## MoO$_{6}$W (space group P4cc, #103)
PET-OMat-S (machine-learned potential) results
conventional cell volume: 225.6 Å³
number of formula units Z: 2